Computed values

Calculations on SrZnAl in Pnma, orthorhombic with r2SCAN yield a ΔE_hull of 20 meV/atom, a crystal binding energy relative to isolated atoms of 2.55 eV/atom, a total DOS at the Fermi energy of 0.59 per eV per atom, a bare linear specific-heat coefficient γb of 4.20 mJ/(mol K²) and a density of 4.11 g cm⁻³.
Calculations on Sc6BiSb2Se3 in C2/m, monoclinic with r2SCAN yield a ΔE_hull of 44 meV/atom, a crystal binding energy relative to isolated atoms of 4.66 eV/atom, a total DOS at the Fermi energy of 0.50 per eV per atom, a bare linear specific-heat coefficient γb of 14.0 mJ/(mol K²), a density of 5.75 g cm⁻³ and a ΔEf with SOC of -1.395 eV/atom.
With r2SCAN, we obtain for MnZn2 in P-62m, hexagonal a ΔE_hull of 5 meV/atom, a crystal binding energy relative to isolated atoms of 2.16 eV/atom, a total DOS at the Fermi energy of 0.33 per eV per atom, a bare linear specific-heat coefficient γb of 2.37 mJ/(mol K²) and a density of 7.27 g cm⁻³.
With r2SCAN, we obtain for Mg2CoGa8 in P4/mmm, tetragonal a ΔE_hull of 76 meV/atom, a crystal binding energy relative to isolated atoms of 2.88 eV/atom, a total DOS at the Fermi energy of 0.35 per eV per atom, a bare linear specific-heat coefficient γb of 9.0 mJ/(mol K²) and a density of 6.05 g cm⁻³.
With r2SCAN+rVV10, we obtain for La4SnSbSe2 in P2/m, monoclinic a ΔE_hull of 15 meV/atom, a crystal binding energy relative to isolated atoms of 5.32 eV/atom, a total DOS at the Fermi energy of 0.31 per eV per atom, a bare linear specific-heat coefficient γb of 5.76 mJ/(mol K²), a density of 6.24 g cm⁻³ and a ΔEf with SOC of -1.755 eV/atom.
Calculations on La3ZnAl3 in C2/m with r2SCAN yield a ΔE_hull of 41 meV/atom, a crystal binding energy relative to isolated atoms of 3.87 eV/atom, a total DOS at the Fermi energy of 0.60 per eV per atom, a bare linear specific-heat coefficient γb of 9.94 mJ/(mol K²) and a density of 4.99 g cm⁻³.
Calculations on MgPd2Zn2 in C2/m, monoclinic with r2SCAN yield a ΔE_hull of 54 meV/atom, a crystal binding energy relative to isolated atoms of 3.09 eV/atom, a total DOS at the Fermi energy of 0.23 per eV per atom, a bare linear specific-heat coefficient γb of 2.65 mJ/(mol K²) and a density of 8.29 g cm⁻³.
With r2SCAN, we obtain for V5Ru6Pd in Immm a ΔE_hull of 61 meV/atom, a crystal binding energy relative to isolated atoms of 5.68 eV/atom, a total DOS at the Fermi energy of 0.72 per eV per atom, a bare linear specific-heat coefficient γb of 20.4 mJ/(mol K²) and a density of 9.87 g cm⁻³.
Calculations on Ba3Zn2As4 in C2/m, monoclinic with r2SCAN+rVV10 yield a ΔE_hull of 3 meV/atom, a crystal binding energy relative to isolated atoms of 3.54 eV/atom, a total DOS at the Fermi energy of 0.09 per eV per atom, a bare linear specific-heat coefficient γb of 1.89 mJ/(mol K²) and a density of 5.62 g cm⁻³.
Calculations on La3CoAg in Pnma with r2SCAN yield a ΔE_hull of 0.0 meV/atom, a crystal binding energy relative to isolated atoms of 4.02 eV/atom, a total DOS at the Fermi energy of 0.79 per eV per atom, a bare linear specific-heat coefficient γb of 9.35 mJ/(mol K²) and a density of 6.83 g cm⁻³.
Calculations on AgGa4Bi in C2/m, monoclinic with r2SCAN yield a ΔE_hull of 116 meV/atom, a crystal binding energy relative to isolated atoms of 2.65 eV/atom, a total DOS at the Fermi energy of 0.29 per eV per atom, a bare linear specific-heat coefficient γb of 4.14 mJ/(mol K²), a density of 7.81 g cm⁻³ and a ΔEf with SOC of 0.114 eV/atom.
With r2SCAN, we obtain for VMoGaC in P-6m2, hexagonal a ΔE_hull of 34 meV/atom, a crystal binding energy relative to isolated atoms of 5.56 eV/atom, a total DOS at the Fermi energy of 0.45 per eV per atom, a bare linear specific-heat coefficient γb of 4.28 mJ/(mol K²) and a density of 7.59 g cm⁻³.